r2SCAN+U predicts that CuTaWO<sub>6</sub> (P-42<sub>1</sub>m) has a total spin moment per formula unit of 0.00 μB.
r²SCAN predicts that Zn<sub>17</sub>VW<sub>18</sub>N<sub>36</sub> (P-3m1) has a total spin moment per formula unit of 0.00 μB.
r²SCAN predicts that Y<sub>3</sub>Zr<sub>9</sub>Pt<sub>9</sub>Au<sub>3</sub>Sb<sub>16</sub> (R3m) has a total spin moment per formula unit of 0.00 μB.
r²SCAN predicts that Nb2Tc3Fe (P4/mmm) has a total spin moment per formula unit of 3.49 μB.
RPBE predicts that LaVZn<sub>2</sub> (P4/mmm) (remark: not the ground state) has a total spin moment per formula unit of 1.92 μB.
r²SCAN predicts that CdCoAs<sub>2</sub>O<sub>7</sub> (C2/c) has a total spin moment per formula unit of 0.00 μB.
r²SCAN predicts that BiCdO<sub>2</sub>I (I4mm) has a total spin moment per formula unit of 0.00 μB.
r2SCAN+rVV10 gives Ho<sub>3</sub>SbS<sub>6</sub> (R3) (remark: 4f moments left out) a total spin moment per formula unit of 0.00 μB.
GGA-PBE gives CrPSe<sub>3</sub> (Fdd2) a total spin moment per formula unit of 3.0 μB.
HSE gives V<sub>5</sub>MnRu<sub>6</sub> (Cmmm) (remark: not the ground state) a total spin moment per formula unit of 7.84 μB.
vdW-DF2 predicts that CdCl2-type CoCl<sub>2</sub> (R-3m) (remark: in its own antiferromagnetic order) has a total spin moment per formula unit of 0.00 μB.
r²SCAN gives cementite-type Pd<sub>3</sub>P a total spin moment per formula unit of 0.00 μB.
r²SCAN predicts that FeSe<sub>2</sub> (Cmce) has a total spin moment per formula unit of 0.00 μB.
r²SCAN gives Sr<sub>2</sub>Ca(BO<sub>3</sub>)<sub>2</sub> (C2/m) a total spin moment per formula unit of 0.00 μB.
r2SCAN+U predicts that NiGeO<sub>3</sub> (R-3) has a total spin moment per formula unit of 0.00 μB.
r²SCAN predicts that Cs<sub>2</sub>AgYCl<sub>6</sub> (Fm-3m) has a total spin moment per formula unit of 0.00 μB.
DFT-LDA gives Fe<sub>4</sub>CoMn (Pm) (remark: another spin order may be lower) a total spin moment per formula unit of 11.31 μB.
MS-B86bl gives CuGeF<sub>6</sub> (P-1) (remark: other calculations of this phase find no net moment) a total spin moment per formula unit of 1.00 μB.
PBEsol+SOC gives TaMnRu<sub>2</sub> (P4/mmm) (remark: other calculations of this phase find no net moment) a total spin moment per formula unit of 3.81 μB.
r²SCAN gives MnFeCoGe (F-43m) a total spin moment per formula unit of 4.0 μB.
r2SCANh gives CuAuS<sub>2</sub> (C2/m) a total spin moment per formula unit of 0.00 μB.
r²SCAN gives Eu<sub>2</sub>Ag<sub>2</sub>Al (Immm) (remark: another spin order may be lower) a total spin moment per formula unit of 14.31 μB.
r2SCAN+rVV10 gives UTe2Br (C2/m, No. 12) a total spin moment per formula unit of 0.00 μB.
r²SCAN predicts that rock-salt HoN (remark: 4f moments left out) has a total spin moment per formula unit of 0.00 μB.